{"formula": "Mg2ScBa", "sg": "P4/mmm", "xc": "r²SCAN", "electrons per atom (filled shells, Ba 5p)": 6.0, "band centre from the Fermi level (filled shells, Ba 5p) [eV]": -14.17, "electrons per atom (filled shells, Sc 3d)": 2.1, "band centre from the Fermi level (filled shells, Sc 3d) [eV]": -0.86}
{"formula": "Cs2PtC2", "sg": "P-3m1", "case": "B on C's site, in the growth that favours it most", "xc": "r²SCAN with HSE06 band edges", "remark": "further charges may be stable", "formation energy with Fermi level at valence band top (charge 0) [eV]": 1.50, "formation energy with Fermi level at valence band top (charge -1) [eV]": 2.52}
{"formula": "SnZr3O8", "sg": "I-42m", "case": "electron carriers", "xc": "r²SCAN with spin–orbit coupling", "highest power factor over relaxation time (300 K) [×10¹⁰ W/(m K² s)]": 17, "highest power factor over relaxation time (600 K) [×10¹⁰ W/(m K² s)]": 34, "highest power factor over relaxation time (900 K) [×10¹⁰ W/(m K² s)]": 41}
{"formula": "MoMg3P4", "sg": "Pmn2_1", "xc": "TM", "calculated band gap [eV]": 0.8}
{"formula": "Ti3Am2K2O10", "sg": "Fmm2", "xc": "r²SCAN", "electrons per atom (filled shells, K 3p)": 5.9, "band centre from the valence band top (filled shells, K 3p) [eV]": -13.19, "electrons per atom (filled shells, Am 6d)": 1.1, "band centre from the valence band top (filled shells, Am 6d) [eV]": -4.29, "electrons per atom (filled shells, Am 5f)": 6.2, "band centre from the valence band top (filled shells, Am 5f) [eV]": -0.92}
{"formula": "TiLa8", "sg": "I4/mmm", "xc": "r²SCAN", "elastic constant (C11) [GPa]": 51.0, "elastic constant (C12) [GPa]": 7.8, "elastic constant (C13) [GPa]": 18.2, "elastic constant (C33) [GPa]": 40.6, "elastic constant (C44) [GPa]": 19.1, "elastic constant (C66) [GPa]": 7.6}
{"formula": "AcCsTeSe", "sg": "R3m", "case": "uniaxial [11-20] strain of +1%, laterally clamped", "xc": "GGA-PBEsol", "static dielectric constant": 12}
{"formula": "ordered W0.5Mo0.5SeS", "sg": "P-6m2", "xc": "r²SCAN+rVV10", "electron mass (in the ab plane) [m_e]": 0.29}
{"formula": "Sn4Ge5Si5", "sg": "R3m", "case": "biaxially strained by +2% in the (0001) plane", "xc": "r²SCAN", "energy relative to the unstrained cell [meV/atom]": 8.956, "mean in-plane stress, positive in tension [GPa]": 2.865}
{"formula": "Tl7Na2", "sg": "P-31m", "xc": "r²SCAN", "electrons per atom (filled shells, Tl 6s)": 1.5, "band centre from the Fermi level (filled shells, Tl 6s) [eV]": -5.87, "electrons per atom (filled shells, Tl 6p)": 1.6, "band centre from the Fermi level (filled shells, Tl 6p) [eV]": -2.73}
{"formula": "ZnFe2", "sg": "I4/mmm", "xc": "r²SCAN", "nearest neighbours (Fe–Fe) [Å]": 2.44, "nearest neighbours (Fe–Zn) [Å]": 2.57}
{"formula": "OsRuNa2O6", "sg": "P2_1/c", "xc": "HSE", "calculated least direct gap [eV]": 0.93}